Simulation summary

Compound; Symmetry; Functional; Result
LuTaO4; C2/m, no. 12; DFT-PBE; "volume of the conventional unit cell 363.9 Å³; number of formula units Z 4"
Be2ScAlTe5; P3m1, no. 156; r²SCAN+rVV10; "volume of the conventional unit cell 242.8 Å³; number of atoms in the cell 9"
Cu2WO4; P-1, no. 2; DFT-HSE06; "volume of the conventional unit cell 382.2 Å³; number of atoms in the cell 28"
Ba2AgBSe4; Fddd, no. 70; r²SCAN+rVV10; "volume of the conventional unit cell 1727 Å³; number of formula units Z 8; volume per atom 26.99 Å³"
KYHf2O6; P4/mmm, no. 123; DFT-r2SCAN; "volume of the conventional unit cell (Z = 1) 133.5 Å³; volume per atom 13.35 Å³"
TiNb2Ga3; P2/m, no. 10; DFT-PBEsol; "volume of the conventional unit cell 94.02 Å³; number of atoms in the cell 6"
TaP; P63/mmc, no. 194; DFT-r2SCAN; volume of the conventional unit cell (4 atoms) 62.72 Å³
Ga3AlN4; Amm2; GFN1-xTB (tight binding); volume of the conventional unit cell (16 atoms) 204.3 Å³
Ba3NiCu2; P63/mmc, no. 194; DFT-r2SCAN; "volume of the conventional unit cell 353.5 Å³; number of atoms in the cell 12; volume per atom 29.46 Å³"
HfZrMoGa; P4mm, no. 99; SCAN; volume of the conventional unit cell (Z = 1) 73.13 Å³
ScGa3S6; P-31c, no. 163; DFT-r2SCAN; volume of the conventional unit cell (20 atoms) 580.4 Å³
HoSe2; P4/nmm; r²SCAN+rVV10; "volume of the conventional unit cell (6 atoms) 133.1 Å³; volume per atom 22.19 Å³"
δ-HfN; -; DFT-r2SCAN; volume of the conventional unit cell (8 atoms) 92.96 Å³
TiVSi4; F222, no. 22; DFT-PBEsol; "volume of the conventional unit cell 313.9 Å³; number of formula units Z 4; volume per atom 13.08 Å³"
GaAlInP3; P3m1, no. 156; DFT-PBEsol; "volume of the conventional unit cell 131.5 Å³; number of atoms in the cell 6; volume per atom 21.92 Å³"
rock-salt InN; -; rev-vdW-DF2; volume of the conventional unit cell (Z = 4) 104.8 Å³